Calculated properties

We ran r2SCAN shifted to the HSE06 gap on AgCuZnF6 (space group #163) and found that its theoretical absorption edge offset above Eg is 0.00 eV and its E_onset (direct absorption, α = 10/μm) is 1.33 eV. When TaVCrRu (space group #99) is calculated with r²SCAN, the main component Vzz of the EFG tensor at Ta is 1.99 ×10²¹ V/m², the ηQ(Ta) is 0.00, the Ta quadrupolar coupling constant CQ (absolute value) is 152 MHz, the highest pure quadrupole resonance frequency of tantalum is 32.6 MHz, the main component Vzz of the EFG tensor at V is -0.88 ×10²¹ V/m² and the ηQ(V) is 0.00. When Y3IrPd2 (space group #65) is calculated with r²SCAN, the unscreened Drude plasma energy is 5.18 eV, the lowest principal unscreened plasma frequency is 5.03 eV, the lowest-energy plasmon is 11.25 eV, the LSPR quality factor −ε′/ε″ (λ = 633 nm) is 0.57, the solar absorptance of an opaque sample is 39 % and the VLT (10 nm film) is 44 %. When Mn2Pd9Ag (space group P4/mmm) is calculated with r²SCAN, the main component Vzz of the EFG tensor at Mn is -0.35 ×10²¹ V/m², the ηQ(Mn) is 0.00, the Mn quadrupolar coupling constant CQ (absolute value) is 2.77 MHz and the highest pure quadrupole resonance frequency of manganese is 0.831 MHz. When Sr2Au4SnGe3 (space group P-4m2) is calculated with r²SCAN, the Fermi-level DOS projected onto Sr 4d orbitals (per eV per Sr atom) is 0.30, the Fermi-level DOS projected onto Au 5d orbitals (per eV per Au atom) is 0.11, the Fermi-level DOS projected onto Sn 5s orbitals (per eV per Sn atom) is 0.074, the Fermi-level DOS projected onto Sn 5p orbitals (per eV per Sn atom) is 0.40, the Fermi-level DOS projected onto Ge 4s orbitals (per eV per Ge atom) is 0.060 and the Fermi-level DOS projected onto Ge 4p orbitals (per eV per Ge atom) is 0.47. When Pt2AuIn (space group #123) is calculated with MACE-MPA-0 (machine-learned potential), the lowest zone-center optical phonon frequency (negative if imaginary) is 69.34 cm⁻¹. When Rb2Sc2PaS6 (space group #12) is calculated with r2SCAN+rVV10, the hull distance is 10 meV atom⁻¹, the cohesive energy is 5.22 eV per atom, the ρ is 3.78 g/cm^3 and the E_form (SOC) is -1.998 eV per atom. When PbSbSe2I (space group #12) (pressurized to 3 GPa) is calculated with HSE, the longest I–neighbour distance in the first coordination sphere is 3.138 Å and the relative change in volume ΔV/V0 is -8.975 %. We ran r2SCAN+U+rVV10 on Rb2NaNiBr6 (space group #166) and found that its Na quadrupolar coupling constant CQ (absolute value) is 0.366 MHz, its highest pure quadrupole resonance frequency of sodium is 0.183 MHz, its main component Vzz of the EFG tensor at Ni is 0.07 ×10²¹ V/m², its ηQ(Ni) is 0.00, its Ni quadrupolar coupling constant CQ (absolute value) is 0.286 MHz and its highest pure quadrupole resonance frequency of nickel is 0.143 MHz. We ran r2SCAN+rVV10 on In2SiSe3 (space group #2) and found that its In 5s electron count per atom (filled states) is 1.7, its indium 5s band centre (filled states only, valence band top at zero) is -3.93 eV, its In 5p electron count per atom (filled states) is 1.2, its Si 3p electron count per atom (filled states) is 2.3, its Se 4p electron count per atom (filled states) is 4.4 and its selenium 4p band centre (filled states only, valence band top at zero) is -3.59 eV. When Zr2Rh5Ge (space group #55) is calculated with r²SCAN, the 400–700 nm absorption cross section per volume of a sphere in water in the small-particle limit is 8.3 μm²/μm³ and the 700–1350 nm absorption cross section per volume of a sphere in water in the small-particle limit is 3.2 μm²/μm³. We ran r2SCAN+U+rVV10 on TiOCl (space group #59) (600 K) and found that its lattice contribution to the thermal conductivity is 4.8 W/mK, its isotopically pure κph is 4.8 W/mK, its lattice thermal conductivity at a grain size of 100 nm is 3.8 W/mK, its lattice thermal diffusivity is 2.1 mm²/s, its CV/V is 2.29 MJ/(m³ K) and its heat-capacity-weighted anharmonic phonon linewidth as a percentage of frequency is 5.7.